With Boltzmann equation in PET-MAD, on a structure that the potential relaxed and DFT didn't, we obtain for LuVIr₂Sb₂ (P4̄m2) (temperature: 300) a ratio of coherences' conductivity κC to total lattice thermal conductivity at 300 K (Boltzmann equation, machine-learned force field) of 2.94 %, a MLIP-BTE ratio of four-phonon to total scattering for heat-conducting modes at T = 300 K of 11.8 %, a phonon mean free path at 50% cumulative lattice thermal conductivity at 300 K (BTE, machine-learning potential) of 20.0 nm, an a-axis lattice thermal conductivity at 300 K (BTE, machine-learned potential) of 3.88 W/m·K, a MLIP-based phonon thermal conductivity in the b direction at 300 K from Boltzmann transport theory of 3.88 W/m·K and a c-axis phonon thermal conductivity κph at T = 300 K (Boltzmann transport equation, MLFF) of 2.52 W/m·K. With Boltzmann equation in PET-MAD, on a structure that the potential relaxed and DFT didn't, we obtain for TlCuTe₂ (P4̄m2) (temperature: 300) a ratio of coherences' conductivity κC to total lattice thermal conductivity at 300 K (Boltzmann equation, machine-learned force field) of 0.83 %, a MLIP-BTE ratio of four-phonon to total scattering for heat-conducting modes at T = 300 K of 17.8 %, a phonon mean free path at 50% cumulative lattice thermal conductivity at 300 K (BTE, machine-learning potential) of 71.2 nm, an a-axis lattice thermal conductivity at 300 K (BTE, machine-learned potential) of 5.77 W/m·K, a MLIP-based phonon thermal conductivity in the b direction at 300 K from Boltzmann transport theory of 5.77 W/m·K and a c-axis phonon thermal conductivity κph at T = 300 K (Boltzmann transport equation, MLFF) of 4.10 W/m·K. With Boltzmann equation in PET-MAD, on a structure that the potential relaxed and DFT didn't, we obtain for IrSbTe (P2₁3) (temperature: 300) a ratio of coherences' conductivity κC to total lattice thermal conductivity at 300 K (Boltzmann equation, machine-learned force field) of 0.45 %, a MLIP-BTE ratio of four-phonon to total scattering for heat-conducting modes at T = 300 K of 4.1 %, a phonon mean free path at 50% cumulative lattice thermal conductivity at 300 K (BTE, machine-learning potential) of 80.4 nm, an a-axis lattice thermal conductivity at 300 K (BTE, machine-learned potential) of 16.97 W/m·K, a MLIP-based phonon thermal conductivity in the b direction at 300 K from Boltzmann transport theory of 16.97 W/m·K and a c-axis phonon thermal conductivity κph at T = 300 K (Boltzmann transport equation, MLFF) of 16.97 W/m·K. Calculations on AgMgAuO₄ (C2/c) (temperature: 300) with Boltzmann equation in PET-MAD, on a structure that the potential relaxed and DFT didn't yield a ratio of coherences' conductivity κC to total lattice thermal conductivity at 300 K (Boltzmann equation, machine-learned force field) of 10.22 %, a MLIP-BTE ratio of four-phonon to total scattering for heat-conducting modes at T = 300 K of 12.9 %, a phonon mean free path at 50% cumulative lattice thermal conductivity at 300 K (BTE, machine-learning potential) of 15.3 nm, an a-axis lattice thermal conductivity at 300 K (BTE, machine-learned potential) of 3.31 W/m·K, a MLIP-based phonon thermal conductivity in the b direction at 300 K from Boltzmann transport theory of 2.72 W/m·K and a c-axis phonon thermal conductivity κph at T = 300 K (Boltzmann transport equation, MLFF) of 4.62 W/m·K.